Computed values

1. hexagonal delafossite YCuO2: PET-OMat-S (machine-learned potential) volume per atom 15.6 Å3/atom
2. CuAlP2Se6 (R3), point defect As_Se, 9b site (0.03, 0.65, 0.98): HSE06 (1+/0) charge transition level above the VBM 0.36 eV, (1+/0) charge transition level below the CBM 1.91 eV, (0/1-) charge transition level above the VBM 1.18 eV, (0/1-) charge transition level below the CBM 1.08 eV
3. RbSrMnI5 (C2/c): r2SCAN+U+rVV10 Mn–I nearest-neighbor distance 2.71 Å, Sr–I nearest-neighbor distance 3.14 Å, Rb–I nearest-neighbor distance 3.56 Å
4. MgGa (I41/a): r2SCAN phonon energy ħω below which 50% of the resistivity ρ(77 K) arises 9.4 meV